compound, symmetry, method, remark, net magnetic moment μ [Bohr magnetons per atom]
orthorhombic C10 N20 Sr4 Zr3, "P222₁, #17", DFT-r2SCAN, -, 0.00
trigonal Ba6 Br2 H1 N3, "P3̄m1, #164", r²SCAN+rVV10, -, 0.00
tetragonal Bi2 Ga4 Ni1 Pa2, "I4/mmm, #139", DFT-r2SCAN, -, 0.00
tetragonal La5 Sn3, "I4/mcm, #140", DFT-PBE, -, 0.13
tetragonal Mg1 Na1 O4 P1, "I4̄, #82", DFT-r2SCAN, -, 0.00
ZrTe2, Fd-3m, DFT-r2SCAN, -, 0.00
monoclinic Ga4 In2 O9, "C2/m, #12", DFT-r2SCAN, -, 0.00
hexagonal Mo2 Te6 W1, "P6̄m2, #187", HSE06+D3, -, 0.00
monoclinic N1 Sr1, "C2/m, #12", DFT-PBEsol, -, 0.12
hexagonal I1 Li1 O3, "P6₃, #173", r²SCAN+D4, -, 0.00
monoclinic Al1 Cu1 N3 P1, "P2₁, #4", r²SCANh, -, 0.00
cubic C2 Ho1 Nb1, "Fd3̄m, #227", DFT-r2SCAN, 4f moments left out, 0.00
trigonal Co1 F6 Ru1, "P312, #149", DFT-PBE, -, 0.62
Na2CdSe2, Pnma, r²SCAN+rVV10, -, 0.00
orthorhombic Fe1 I4 Lu4, "Ibam, #72", r²SCAN+rVV10, -, 0.00
rhombohedral Cl3 Li1 Sn1, "R3c, #161", rev-vdW-DF2, -, 0.00